Simulation summary

We ran r2SCAN on Gd3ScO6 (space group R-3) and found that its volume is 14.7 Å³/atom.